DFT results

| Compound | Space group | Case | Functional | Remark | Result |
|---|---|---|---|---|---|
| Ca3Y5S8 | R-3m, rhombohedral | - | r2SCAN | - | zz component of the Ca electric-field-gradient tensor in its principal axis system 0.09 ×10²¹ V/m²; η of the EFG at Ca 0.82; abs(C_Q) for Ca 0.089 MHz; highest NQR transition frequency for Ca 0.018 MHz |
| YCl4 | C2/m, monoclinic | - | r2SCAN+rVV10 | - | formation energy per atom -2.15 eV atom⁻¹ |
| CdBrCl | R3m | temperature: 300 | r2SCAN+rVV10 | - | maximum directional lattice thermal conductivity at 300 K from the Boltzmann transport equation with r2SCAN 2.72 W/m-K; isotope-pure κ_ph at T = 300 K, averaged over directions (BTE, r2SCAN) 2.09 W/m-K; τ_4ph⁻¹/τ_tot⁻¹ for heat-carrying modes (r2SCAN-BTE, T = 300 K) 12.5 %; thermal-conductivity-weighted median phonon mean free path at 300 K from r2SCAN BTE calculations 19.0 nm; lattice thermal conductivity along the a axis at 300 K from the Boltzmann transport equation with r2SCAN 2.72 W/m-K; r2SCAN lattice thermal conductivity κ_L in the b direction at 300 K from the phonon Boltzmann equation 2.72 W/m-K |
| CaSb10O10S6 | C2/c, monoclinic | - | r2SCAN | - | ∂E_g/∂p -8.8 meV/GPa; calculated band gap volume deformation potential 0.24 eV; calculated direct-gap volume deformation potential a_V 0.37 eV; bulk modulus under hydrostatic loading 27.3 GPa |
| BiTeO4 | C2, monoclinic | vacancy on the O sublattice, 4c position, (x, y, z) = (0.1, 0.3, 0.36), growth chemical potentials minimizing the defect's E_form | r2SCAN with HSE06 band edges | further charges may be stable | energy of defect formation with the Fermi level at the gap centre 0.83 eV |
| MgZrGaAl | Pmmm, orthorhombic | - | r2SCAN | - | real part of the dielectric constant at a wavelength of 633 nm 7.4; optical dielectric constant (imaginary part, 633 nm) 20 |
| BeHg2Te3 | Cmc21 | - | PBEsol | - | bulk elastic modulus 47 GPa |
| CsTmSiS4 | P212121 | - | r2SCAN+rVV10 | - | effective mass of holes in the b direction 1.1 m_0; a-axis hole effective mass 2.6 m_0 |
| CePtH | Cmcm, orthorhombic | - | r2SCAN | - | zz component of the H electric-field-gradient tensor in its principal axis system -0.09 ×10²¹ V/m²; abs(C_Q) for H 0.0060 MHz; highest NQR transition frequency for H 0.0048 MHz |
| CrSbF4 | Pmn21, orthorhombic | - | r2SCAN+U | - | calculated smallest valence-to-conduction band separation at the same k-point 1.54 eV; calculated band gap including spin-orbit coupling 1.06 eV |
| InSbTe3 | Cmm2 | - | r2SCAN+D3(BJ) | - | formation energy per atom -0.23 eV atom⁻¹ |
| Ba3MnHf2O9 | P-3m1, trigonal | - | r2SCAN+U shifted to the HSE06 gap | - | refractive index in the long-wavelength limit 2.17; high-frequency relative permittivity 4.69; index of refraction at 589 nm 2.24; static electronic birefringence 0.001; birefringence value (Δn) at λ = 589 nm 0.002; Abbe number (ν_d) 21 |
| AgRhS2 | P3m1, trigonal | - | r2SCAN | - | hull distance 60 meV/atom; cohesion energy 3.96 eV atom⁻¹; crystallographic density D_x 6.29 g/cm³ |
| Zr5Ni4Al | P4/m, tetragonal | - | r2SCAN | - | ħω_p 2.65 eV; Fermi velocity v_F (rms) 2.73 ×10⁵ m/s; product of electrical resistivity ρ and carrier mean free path λ 20.6 ×10⁻¹⁶ Ω m²; minimum plasma frequency 2.23 eV; largest principal plasma frequency 3.32 eV; ρλ product along the best axis 14.0 ×10⁻¹⁶ Ω m² |
| Y3Ir7B2 | R-3m | - | r2SCAN | - | mean Bader atomic volume of yttrium 13.9 Å3; mean Bader atomic volume of iridium 19.0 Å3; mean Bader atomic volume of boron 6.7 Å3 |
| C2H5KN3O3PS2 | P-1 | (010) surface, ending in H over HO | r2SCAN+rVV10 | - | occupied surface-state energy referenced to the valence band top 0.20 eV; direction-averaged surface stress (tensile positive) 0.1 N/m |
| ZnBe3Se4 | P-43m, cubic | electrons | r2SCAN+SOC | - | thermoelectric power at 600 K and a carrier density of 1e+18 cm⁻³ -582 μV/K; thermoelectric power at 600 K and a carrier density of 1e+19 cm⁻³ -384 μV/K; thermoelectric power at 600 K and a carrier density of 1e+20 cm⁻³ -195 μV/K; thermoelectric power at 600 K and a carrier density of 1e+21 cm⁻³ -62 μV/K |
| Ag3W electrode on amorphous Al2O3 | - | - | r2SCAN with HSE06 band edges | a learned potential made the glass; doubtful | Φ_Bp 4.22 eV |
| Ba2NiFe10Sn2O22 | P-3m1, trigonal | at T = 600 K | r2SCAN+U | - | lattice thermal conductivity 2.5 W/m-K; lattice thermal conductivity without isotope scattering 2.5 W/m-K; lattice thermal conductivity at a grain size of 100 nm 2.1 W/m-K; phonon thermal diffusivity 0.76 mm²/s; C_V/V 3.27 MJ/(m³ K); anharmonic phonon line width in % of frequency (heat-capacity-weighted average) 4.2 |
| PbZr2O2 | I4/mmm, tetragonal | - | r2SCAN | - | density of states at the Fermi level 0.48 per eV per atom |
| C18H12N2Se2 | P-1, triclinic | at 6 gigapascals | r2SCAN+D3(BJ) | - | cell volume per atom 8.5 Å³ per atom |
| Mg4GeSe5 | I4/m | +1.5% biaxial strain in the (001) plane, other dimensions held | PBEsol | - | lowest ω_opt(Γ) (< 0 if imaginary) 63.85 cm^-1; direction-averaged optical dielectric constant 11.03; directionally averaged long-wavelength refractive index 3.322 |
| Sc4PtCu2Ag | R-3m, rhombohedral | - | r2SCAN | - | mean Bader atomic volume of scandium 11.3 Å3; mean Bader atomic volume of platinum 29.9 Å3; mean Bader atomic volume of copper 21.1 Å3; mean Bader atomic volume of silver 26.0 Å3 |
| MoPd6Cu | P4/mmm, tetragonal | - | r2SCAN | - | density of states at the Fermi level 0.64 per eV per atom |
| Ag2Ga2Se3S | C2, monoclinic | holes | r2SCAN+SOC | The undoped crystal's own electrons and holes change the coefficient by 10 μV/K or more up to 10¹⁸ per cm³ at 900 K, and the second set's often at heavier doping and lower temperature too. Those values hang on the gap, and on giving electrons and holes the same relaxation time. r2SCAN usually makes a gap too narrow. HSE06 gives these bands a gap of 1.61 eV | maximum PF/τ at 300 K with a Seebeck coefficient of at least 100 μV/K in magnitude 11 ×10¹⁰ W/(m K² s) |
| La2In8Al | P4/mmm, tetragonal | - | r2SCAN | metallic, and in good metals electrons carry most of the heat | Pugh's ductility index (B/G) 2.20; speed of sound (longitudinal) 3.50 km/s; transverse wave speed c_T 1.86 km/s; average elastic wave velocity v_m 2.08 km/s; θ_D 207 K; κ_L,min 0.45 W/m-K |
| Ca2Cu3ZnAs4 | P-4m2, tetragonal | - | r2SCAN | - | abs(C_Q) for Zn 2.15 MHz; highest NQR transition frequency for Zn 0.645 MHz |
| KLiTe | P4/nmm, tetragonal | holes | HSE06+SOC | - | thermoelectric power at 900 K and a carrier density of 1e+18 cm⁻³ 687 μV/K; thermoelectric power at 900 K and a carrier density of 1e+19 cm⁻³ 489 μV/K; thermoelectric power at 900 K and a carrier density of 1e+20 cm⁻³ 295 μV/K; thermoelectric power at 900 K and a carrier density of 1e+21 cm⁻³ 135 μV/K |
| Ag2AuF | P4/mmm | - | r2SCAN | - | elastic constant C11 171 GPa; elastic constant C12 74.3 GPa; elastic constant C13 98.3 GPa; elastic constant C33 155 GPa; elastic constant C44 4.0 GPa; elastic constant C66 6.4 GPa |
| K2Cu2NpSe4 | C2/m, monoclinic | - | r2SCAN+rVV10 | - | cell volume per atom 24.4 Å³ per atom |
| Ti6CCl12 | P1, triclinic | - | r2SCAN+U | - | mean Bader atomic volume of titanium 9.9 Å3; mean Bader atomic volume of carbon 15.1 Å3; mean Bader atomic volume of chlorine 27.3 Å3 |
| Pb3CdSe2Te2 | R3m, rhombohedral | - | PBEsol | - | lowest ω_opt(Γ) (< 0 if imaginary) 39.91 cm^-1 |